According to r²SCAN+rVV10, amorphous aluminum hafnium silicon scandium oxide (Al0.32Hf0.31Si0.26Sc0.11O1.785) (remark: a learned potential made the glass) has an average BEC of Al of 2.85 e, an average BEC of Hf of 4.61 e, an average BEC of O of -2.02 e, an average BEC of Sc of 3.57 e and an average BEC of Si of 3.39 e.
According to r²SCAN with HSE06 band edges, a Fe interstitial in cubic scandium sesquioxide (remark: further charges may be stable) has a (4+/3+) charge transition level below the CBM of 5.08 eV, a (3+/2+) charge transition level above the VBM of 1.83 eV, a (3+/2+) charge transition level below the CBM of 3.87 eV, a (2+/+) charge transition level above the VBM of 2.75 eV and a (2+/+) charge transition level below the CBM of 2.95 eV.
According to r²SCAN with HSE06 band edges, Cl substituting for O in Ba4Ga2O7 (P2_1/c) (site 4e at 0.01 0.66 0.18, in the growth that favours it most) has a formation energy E_f of the defect with charge -1 for a Fermi level at the top of the valence band of 7.09 eV.
At the SevenNet-0 (machine-learned potential) level, ZrSiS4 (I4_1/amd) shows a C44 of 31.85 GPa, a Poisson's ratio from the Hill-averaged bulk and shear moduli of 0.341, a polycrystalline longitudinal elastic wave velocity vl of 5.845 km/s, a polycrystalline transverse sound velocity of 2.870 km/s and a Debye temperature from elastic constants of 343.9 K.
According to r²SCAN+rVV10 with HSE06 band edges, F substituting for S in barium trisulfide (P-42_1m) (site 4e at 0.18 0.68 0.48) has a zero-phonon transition energy for electron capture by the q = 0 defect of 1.60 eV, a lattice relaxation energy for electron capture by the 0 charge state of 0.46 eV, a ⟨ħω⟩ (e⁻ capture, initial q = 0) of 34 meV, a lower bound on the electron–phonon coupling strength (Huang–Rhys S) for electron capture at defect charge 0 of 13.6, a classical nonradiative multiphonon (NMP) barrier for electron capture in charge state 0 of 0.70 eV and a luminescence peak if a centre of charge 0 captures an electron radiatively of 1.14 eV.
At the DFT-r2SCAN level, SrNiRhAs2 (P4/nmm) shows an interband contribution to ε2 at 0.5 eV of 37, an interband contribution to ε2 at 0.75 eV of 32, an interband contribution to ε2 at 1 eV of 31, an interband contribution to ε2 at 1.25 eV of 28, an interband contribution to ε2 at 1.5 eV of 19 and an interband contribution to ε2 at 2 eV of 15.
At the r²SCAN+rVV10 level, Bi2Sn2Te5 (P-3m1) shows a root-mean-square displacement of Bi along one axis at 298 K of 0.121 Å, a root-mean-square displacement of Sn along one axis at 298 K of 0.122 Å and a root-mean-square displacement of Te along one axis at 298 K of 0.104 Å.
According to DFT-HSE06, substitutional Al paired with substitutional Al in diamond cubic elemental silicon has an Eb (Fermi energy at the valence band edge, positive = bound) of 0.67 eV, an Eb (Fermi energy at mid-gap, positive = bound) of -0.37 eV, an Eb (Fermi energy at the conduction band edge, positive = bound) of -0.83 eV and an Eb (neutral pair from neutral constituents, positive = bound) of 0.67 eV.
According to r²SCAN with HSE06 band edges, a Si-on-N antisite defect in Si2(CN2)N2 (Aea2) (site 8b at 0.03 0.09 0.06) (remark: further charges may be stable) has a zero-phonon transition energy for electron capture by the q = 0 defect of 1.89 eV, a lattice relaxation energy for electron capture by the 0 charge state of 0.59 eV, a ⟨ħω⟩ (e⁻ capture, initial q = 0) of 114 meV, a lower bound on the electron–phonon coupling strength (Huang–Rhys S) for electron capture at defect charge 0 of 5.2, a classical nonradiative multiphonon (NMP) barrier for electron capture in charge state 0 of 0.72 eV and a luminescence peak if a centre of charge 0 captures an electron radiatively of 1.30 eV.
At the DFT-r2SCAN level, CaIrF6 (Fm-3m) shows an energy above hull (E_hull) of 14 meV atom⁻¹, a cohesive energy of 4.44 eV per atom, a mass per unit volume of 3.94 g cm⁻³, a formation energy per atom including spin-orbit coupling of -2.659 eV per atom and a spin-orbit-corrected cohesive energy E_coh of 4.38 eV per atom.
At the DFT-r2SCAN level, Y6In2C (Fm-3m) shows a real dielectric function ε1(633 nm) of -0.99 and an imaginary part of the dielectric constant at a wavelength of 633 nm of 17.
According to r²SCAN+U, SrCr3Ti4O12 (Im-3) has a largest sphere-integrated spin magnetic moment of 3.09 μ_B.
At the DFT-r2SCAN level, CoNi8 (I4/mmm) shows a vibrational Helmholtz free energy at 50 K of 40 meV atom⁻¹, a vibrational Helmholtz free energy at 100 K of 38 meV atom⁻¹, a vibrational Helmholtz free energy at 200 K of 26 meV atom⁻¹, a vibrational Helmholtz free energy at 298 K of 3 meV atom⁻¹, a vibrational Helmholtz free energy at 600 K of -108 meV atom⁻¹ and a vibrational Helmholtz free energy at 1000 K of -313 meV atom⁻¹.
At the HSE06 with spin–orbit coupling level, Bi2Sb2Te3Se3 (R3m) shows an intrinsic electrical conductivity in the a direction divided by the relaxation time at 300 K of 0.30 ×10¹⁸ per Ω m s, an intrinsic electrical conductivity in the a direction divided by the relaxation time at 600 K of 1.3 ×10¹⁸ per Ω m s and an intrinsic electrical conductivity in the a direction divided by the relaxation time at 900 K of 2.8 ×10¹⁸ per Ω m s.
At the DFT (LDA) level, BaTiN2 (P4/nmm) shows a lowest optical phonon frequency at Γ (imaginary shown as negative) of 84.36 cm⁻¹.
At the DFT-r2SCAN level, Sr2LaO3 (I4/mmm) shows a net magnetic moment μ of 0.00 μ_B/atom.
According to DFT-r2SCAN, Nb2Co2Al (C2/m) has a N(E) within ~0.4 eV of EF of 0.920 states/eV per atom.
According to DFT-r2SCAN, BaPtSeO6 (P312) has a mean Ba Bader volume of 25.9 Å3, a mean Pt Bader volume of 13.0 Å3, a mean Se Bader volume of 6.6 Å3 and a mean O Bader volume of 14.0 Å3.
According to DFT-HSE06, TiSiC2 (P-4m2) (+0.8% uniaxial strain along [100]) has a calculated minimum direct band gap of 1.678 eV.
According to DFT-r2SCAN, PmAgCr2O8 (I-4m2) has a me* of 1.60 m₀.
At the DFT-r2SCAN level, Sr3YPt8 (R3m) shows a distance between nearest platinum atoms of 2.70 Å, a minimum strontium–platinum bond distance d_min of 3.17 Å and a minimum yttrium–platinum bond distance d_min of 3.18 Å.
According to HSE06 with spin–orbit coupling, ZnS0.3125Se0.6875/AlAs0.6875P0.0625Sb0.25 on GaAs(110) (remark: this method failed a lab check: barrier for electrons) has a conduction band offset Ec(second layer) − Ec(first layer) of 0.075 eV.
At the r²SCAN+rVV10 shifted to the HSE06 gap level, Cs3BaPb2Cl9 (P-3m1) shows a photon energy at which the direct absorption coefficient reaches 1 μm⁻¹ of 4.25 eV, a calculated energy difference ΔE (absorption onset minus band gap) of 0.08 eV, a photon energy at which the direct absorption coefficient reaches 10 μm⁻¹ of 4.58 eV, a direct absorption coefficient at 589 nm of 0.00 per μm and a theoretical maximum power conversion efficiency of a 0.5 μm thick solar cell from direct absorption of 0.0 %.
At the r²SCAN+rVV10 level, tristrontium diphosphide (Ia-3) (remark: without LO-TO splitting) shows a highest Γ-point phonon frequency of 260 cm⁻¹.